Calculated properties

Q: What does r²SCAN give for Ba2AgSn (space group Fm-3m)?
A: The elastic constant C11 is 32.8 GPa, the elastic constant C12 is 26.1 GPa and the elastic constant C44 is 19.0 GPa.

Task: estimate the r²SCAN result for In2Ag2La3 (space group #12).
Answer: elastic constant C44 33.1 GPa, elastic constant C55 21.0 GPa, elastic constant C66 15.9 GPa, elastic constant C15 12.7 GPa, elastic constant C25 4.1 GPa and elastic constant C35 7.7 GPa

Task: estimate the r²SCAN result for AgBaNaGeS4 (space group #82).
Answer: elastic constant C16 4.0 GPa

Task: estimate the r²SCAN result for MgNiIrAl (space group F-43m).
Answer: elastic constant C11 207 GPa, elastic constant C12 131 GPa and elastic constant C44 112 GPa